Q: What does r2SCAN give for FeNb3N3 in Pmma?
A: The conventional cell volume is 162.0 Å³, the number of formula units Z is 2 and the volume per atom is 11.57 Å³.

Q: What does EAM (force field) give for AlAu₂Ag₄Cu₂ in Cm, No. 8?
A: The conventional cell volume (18 atoms) is 285.9 Å³.

Task: estimate the HSE06 result for Y₄PSbBi₂ in P2/m, No. 10.
Answer: unit cell volume 228.8 Å³, number of formula units Z 1 and volume per atom 28.60 Å³

Task: estimate the r2SCAN+D3(BJ) result for Mo₂TiS₂Se₄ in P3m1, No. 156.
Answer: conventional cell volume 184.6 Å³, number of formula units Z 1 and volume per atom 20.51 Å³

Task: estimate the PET-OMAD-S (machine-learned potential) result for B5P3N2 in R3m.
Answer: volume of the unit cell (hexagonal axes, 30 atoms) 278.8 Å³

Task: estimate the r2SCAN result for HfTi2MoC2N2 in P1.
Answer: volume of the unit cell 168.1 Å³ and number of atoms in the cell 16

Task: estimate the HSEsol result for AgNaCl₃ in Cc, No. 9.
Answer: cell volume V 481.0 Å³ and number of atoms in the cell 20

Task: estimate the PET-OMAD-S (machine-learned potential) result for LaPd2Ga2 in P4/nmm (remark: doubtful: it relaxed to a cell whose proportions differ from the given one's by over 8%).
Answer: unit cell volume 190.8 Å³, number of formula units Z 2 and volume per atom 19.08 Å³

Q: What does revPBE+D3(BJ)-ATM give for h-scandium nitride?
A: The unit cell volume is 52.63 Å³, the number of formula units Z is 2 and the volume per atom is 13.16 Å³.

Q: What does PBEsol give for Sn₃Ge₄Si₂C in Cm, No. 8?
A: The unit cell volume (20 atoms) is 462.5 Å³.

Q: What does SevenNet-0+D3(BJ) (machine-learned potential) give for antimony sulfide in R-3m, No. 166?
A: The volume of the unit cell (hexagonal axes) is 354.2 Å³ and the number of formula units Z is 3.

Task: estimate the PET-OMat-S (machine-learned potential) result for ZrGeSi in C2/c, No. 15.
Answer: unit cell volume 210.7 Å³ and number of atoms in the cell 12

Q: What does TPSS give for Sr2Ir2GeSi in P4mm?
A: The unit-cell volume is 141.4 Å³ and the number of formula units Z is 1.

Task: estimate the PBEsol result for half-Heusler SnRhTa.
Answer: conventional cell volume (Z = 4) 229.6 Å³

Task: estimate the r2SCAN result for PbSe in I-43m.
Answer: unit cell volume 934.1 Å³ and number of atoms in the cell 16

Task: estimate the PBEsol result for PbHfO3 in C2/m.
Answer: conventional cell volume (20 atoms) 300.9 Å³

Task: estimate the PBEsol result for Ag₄PtNb in F-43m, No. 216.
Answer: unit cell volume 401.5 Å³ and number of formula units Z 4

Task: estimate the r2SCAN+rVV10 result for MgBeSi2As4 in I-4.
Answer: cell volume (Z = 2) 335.8 Å³

Q: What does LDA give for ordered Ba₀.₅Ca₀.₅F₂ in I4₁/amd, No. 141?
A: The conventional cell volume is 367.6 Å³ and the number of atoms in the cell is 24.

Q: What does r2SCAN+D3(BJ) give for AgBa₂B₂S₆ in C2/m, No. 12?
A: The conventional cell volume (22 atoms) is 501.3 Å³.

Q: What does vdW-DF3-opt2 give for RhSeCl in P3m1, No. 156?
A: The unit-cell volume (3 atoms) is 61.23 Å³.

Task: estimate the r2SCAN result for Au₂CsSb in I4₁/amd, No. 141.
Answer: volume of the conventional unit cell (Z = 4) 625.0 Å³ and volume per atom 39.06 Å³

Task: estimate the r2SCAN+rVV10 result for Bi₃In₂Sb in P-6m2, No. 187.
Answer: unit cell volume (Z = 1) 179.8 Å³ and volume per atom 29.97 Å³

Q: What does SevenNet-l3i5 (machine-learned potential) give for Al₈AsP₇ in P3m1, No. 156?
A: The conventional cell volume is 338.2 Å³, the number of formula units Z is 1 and the volume per atom is 21.14 Å³.